First-principles data

formula	symmetry	system	functional	thermoelectric power (TEP) at 600 K with doping of 1e+18 per cubic centimetre [μV K⁻¹]	thermoelectric power (TEP) at 600 K with doping of 1e+19 per cubic centimetre [μV K⁻¹]	thermoelectric power (TEP) at 600 K with doping of 1e+20 per cubic centimetre [μV K⁻¹]	thermoelectric power (TEP) at 600 K with doping of 1e+21 per cubic centimetre [μV K⁻¹]
VCdNaO4	Cmcm, no. 63	conduction-band electrons	HSE06+SOC	-785	-587	-391	-210